Computed values

(100) In$_2$Ga$_3$As$_4$Sb surface (I-4m2), 8.4 Å thick layer
functional: DFT-LDA
remark: doubtful: it includes the strain energy of another functional's geometry
surface energy per unit area: 0.64 J m-2

Hg2SO4 (P2/c)
functional: r²SCAN+rVV10 and r²SCAN
electron Fröhlich parameter α$_e$: 2.69
polaron binding energy for electrons: 86 meV
electron polaron effective mass: 0.68 m0
hole Fröhlich coupling constant: 3.14
E$_b$ (hole polaron): 101 meV
polaron-renormalised hole mass: 1.0 m0

iron rhenium oxide (FeReO$_5$) (P4/n)
functional: r²SCAN+U
compression modulus: 26 GPa

Os-Fe-Ga-Sn compound Os$_2$Fe$_4$GaSn (Amm2), ε$_{biax}$ = +2.4% in the (010) plane
functional: DFT-LDA
N(E) within ~0.2 eV of E$_F$: 1.091 states/eV per atom
near-E$_F$ spin polarization: -10.81 %
largest on-site spin moment: 2.168 μ_B

TaSbS$_4$ (P2/m)
functional: r²SCAN+rVV10
reflectance at 450 nm: 31 %
reflectance at 550 nm: 35 %
reflectance at 633 nm: 45 %
reflectance at 650 nm: 47 %

eta-Ti$_3$NiAl$_2$N
functional: r2SCAN meta-GGA
interband imaginary permittivity ε″ at 0.5 eV: 53
interband imaginary permittivity ε″ at 0.75 eV: 70
interband imaginary permittivity ε″ at 1 eV: 38
interband imaginary permittivity ε″ at 1.25 eV: 26
interband imaginary permittivity ε″ at 1.5 eV: 25
interband imaginary permittivity ε″ at 2 eV: 17

Sr-Mg-Al compound SrMg$_3$Al$_8$ (P3m1)
functional: r2SCAN meta-GGA
mean Bader atomic volume of strontium: 18.3 Å³
mean Bader atomic volume of magnesium: 7.7 Å³
mean Bader atomic volume of aluminum: 24.5 Å³

barium calcium sulfide (Ba$_2$CaS$_3$) (Immm)
functional: PET-MAD-S 1.6 (machine-learned potential)
formation energy: -2.43 eV/atom